Computed values

Compound  Space group  Case  Method  Remark  Result
La3CuSnSe7  P63  N on Se's site, site 2b at 1/3 2/3 0.19  r²SCAN+rVV10 with HSE06 band edges  further charges may be stable  (0/−) thermodynamic transition level above the valence band edge 0.58 eV; (0/−) thermodynamic transition level below the conduction band edge 1.60 eV
AgAuO₂  P2₁/c  Cl_O  r²SCAN with HSE06 band edges  further charges may be stable  (+/0) thermodynamic transition level above the valence band edge 1.57 eV; (+/0) thermodynamic transition level below the conduction band edge 0.24 eV
CuGaSeS  I212121  N on S's site  r²SCAN with HSE06 band edges  -  (0/−) thermodynamic transition level above the valence band edge 0.16 eV; (0/−) thermodynamic transition level below the conduction band edge 1.58 eV
HgBeS2  I-42d  Hg on S's site  HSE06  -  (2+/+) thermodynamic transition level above the valence band edge 2.02 eV; (2+/+) thermodynamic transition level below the conduction band edge 0.47 eV; (+/0) thermodynamic transition level above the valence band edge 2.24 eV; (+/0) thermodynamic transition level below the conduction band edge 0.26 eV; (0/−) thermodynamic transition level above the valence band edge 2.47 eV; (0/−) thermodynamic transition level below the conduction band edge 0.02 eV
Ag₂AlBS₄  I4̄  Sr_Ag, site 2c at 0 0.5 0.25  r²SCAN with HSE06 band edges  -  (+/−) thermodynamic transition level above the valence band edge 2.93 eV; (+/−) thermodynamic transition level below the conduction band edge 0.30 eV
Zn₂SnSe₄  I4̄  Al_Zn, site 2c at 0 0.5 0.25  HSE06  -  (+/0) thermodynamic transition level above the valence band edge 1.75 eV; (+/0) thermodynamic transition level below the conduction band edge 0.02 eV
CdBeS₂  I4̄2d  F_S  HSE06  further charges may be stable  (+/−) thermodynamic transition level above the valence band edge 2.34 eV; (+/−) thermodynamic transition level below the conduction band edge 1.19 eV
CsErZnSe₃  Cmcm  Al_Zn  r²SCAN+rVV10 with HSE06 band edges  further charges may be stable; 4f levels left out  (+/−) thermodynamic transition level above the valence band edge 2.80 eV; (+/−) thermodynamic transition level below the conduction band edge 0.25 eV
Cd₂ZnTe₃  Cc  V_Te, site 4a at 0.14 0.08 0.38  r²SCAN+rVV10 with HSE06 band edges  further charges may be stable  (2+/0) thermodynamic transition level above the valence band edge 0.71 eV; (2+/0) thermodynamic transition level below the conduction band edge 1.05 eV; (0/2−) thermodynamic transition level above the valence band edge 1.43 eV; (0/2−) thermodynamic transition level below the conduction band edge 0.34 eV
BiMg₂O₂(PO₄)  Pnma  Sn_Bi  r²SCAN with HSE06 band edges  -  (+/0) thermodynamic transition level above the valence band edge 1.69 eV; (+/0) thermodynamic transition level below the conduction band edge 3.40 eV; (0/−) thermodynamic transition level above the valence band edge 2.48 eV; (0/−) thermodynamic transition level below the conduction band edge 2.60 eV
Y$_3$ONS$_2$  C2/m  manganese atom occupying an yttrium lattice site, crystallographic site 4i, (x, y, z) = (0.39, 0, 0.06)  DD-RSH-CAM  -  (+/0) thermodynamic transition level above the valence band edge 0.47 eV; (+/0) thermodynamic transition level below the conduction band edge 3.33 eV; (0/−) thermodynamic transition level above the valence band edge 1.21 eV; (0/−) thermodynamic transition level below the conduction band edge 2.59 eV
ordered CdTe₀.₇₅S₀.₂₅  Pmn2₁  V_S  r²SCAN+rVV10 with HSE06 band edges  -  (2+/0) thermodynamic transition level above the valence band edge 0.51 eV; (2+/0) thermodynamic transition level below the conduction band edge 1.13 eV